formula & symmetry & method & result \\
\hline
SnTi$_{2}$O$_{6}$ & C2, no. 5 & r²SCAN & conventional cell volume (Z = 2) 319.1 Å³ \\
Mg6Ir2Ag & P-3m1 & MACE-MPA-0 (machine-learned potential) & cell volume V 156.2 Å³; number of formula units Z 1; volume per atom 17.36 Å³ \\